compound	space group	functional	mean energy of a set of vacancies [eV]
ThTiSi3	P63/mmc, no. 194	DFT-r2SCAN	1.77